Calculations on hexagonal lithium antimonide with r2SCAN shifted to the HSE06 gap yield a calculated onset above band gap of 1.48 eV, an onset of direct absorption at 10 per μm of 2.71 eV, a direct absorption at 589 nm of 0.00 per μm and an efficiency of an ideal solar cell 0.5 μm thick by direct absorption of 3.9 %.
With r2SCAN shifted to the HSE06 gap, we obtain for NaGaAs in C2/m a calculated onset above band gap of 0.35 eV, an onset of direct absorption at 10 per μm of 1.95 eV, a direct absorption at 589 nm of 11 per μm and an efficiency of an ideal solar cell 0.5 μm thick by direct absorption of 16.6 %.
Calculations on PtSi3As2 in P1 with r2SCAN shifted to the HSE06 gap yield a calculated onset above band gap of 0.54 eV, an onset of direct absorption at 10 per μm of 1.65 eV, a direct absorption at 589 nm of 26 per μm and an efficiency of an ideal solar cell 0.5 μm thick by direct absorption of 15.6 %.
Calculations on PbAc2Br2 in R-3m with r2SCAN shifted to the HSE06 gap with spin–orbit coupling yield a calculated onset above band gap of 0.40 eV, an onset of direct absorption at 10 per μm of 0.93 eV, a direct absorption at 589 nm of 17 per μm and an efficiency of an ideal solar cell 0.5 μm thick by direct absorption of 7.2 %.
Calculations on YbGeI4 in C2/m with r2SCAN+rVV10 shifted to the HSE06 gap yield a calculated onset above band gap of 0.16 eV, an onset of direct absorption at 10 per μm of 2.89 eV, a direct absorption at 589 nm of 0.083 per μm and an efficiency of an ideal solar cell 0.5 μm thick by direct absorption of 17.5 %.
With r2SCAN+rVV10 shifted to the HSE06 gap, we obtain for Rb3Al2As3 in P21/m a calculated onset above band gap of 0.17 eV, an onset of direct absorption at 10 per μm of 2.55 eV, a direct absorption at 589 nm of 0.0082 per μm and an efficiency of an ideal solar cell 0.5 μm thick by direct absorption of 16.1 %.
With r2SCAN+rVV10 shifted to the HSE06 gap, we obtain for C30H32N6NiO4P2S4 in P-1 a calculated onset above band gap of 0.57 eV, a direct absorption at 589 nm of 0.00 per μm and an efficiency of an ideal solar cell 0.5 μm thick by direct absorption of 7.7 %.
Calculations on NbTeBr3 in P2/c with r2SCAN+rVV10 shifted to the HSE06 gap yield a calculated onset above band gap of 0.24 eV, an onset of direct absorption at 10 per μm of 2.66 eV, a direct absorption at 589 nm of 5.4 per μm and an efficiency of an ideal solar cell 0.5 μm thick by direct absorption of 23.1 %.
With r2SCAN+rVV10 shifted to the HSE06 gap, we obtain for Cs2NaTlBi2 in Ibam a calculated onset above band gap of 0.33 eV, an onset of direct absorption at 10 per μm of 1.22 eV, a direct absorption at 589 nm of 33 per μm and an efficiency of an ideal solar cell 0.5 μm thick by direct absorption of 10.2 %.
Calculations on Ca2VWO6 in P21/c with r2SCAN+U shifted to the HSE06 gap yield a calculated onset above band gap of 0.25 eV, an onset of direct absorption at 10 per μm of 1.70 eV, a direct absorption at 589 nm of 75 per μm and an efficiency of an ideal solar cell 0.5 μm thick by direct absorption of 22.9 %.
Calculations on Mg30NiNbO32 in P4/mmm with r2SCAN+U shifted to the HSE06 gap yield a calculated onset above band gap of 0.00 eV, an onset of direct absorption at 10 per μm of 6.80 eV, a direct absorption at 589 nm of 0.00 per μm and an efficiency of an ideal solar cell 0.5 μm thick by direct absorption of 2.9 %.
With r2SCAN shifted to the HSE06 gap, we obtain for RbKPuO4 in Cmcm a calculated onset above band gap of 0.31 eV, an onset of direct absorption at 10 per μm of 3.81 eV, a direct absorption at 589 nm of 0.00 per μm and an efficiency of an ideal solar cell 0.5 μm thick by direct absorption of 3.4 %.